crystal  space group  system  functional  remark  hole mass (harmonic mean over directions) [m_e]
Ge1 Si3  No. 156  +1.6% biaxial strain in the (0001) plane  DFT-PBEsol  doubtful: the gap is so narrow that the bands may be inverted  0.184
Al1 N2 Sc1  No. 160  +1.6% uniaxial strain along [1-100], other dimensions held  DFT-PBEsol  doubtful  2.130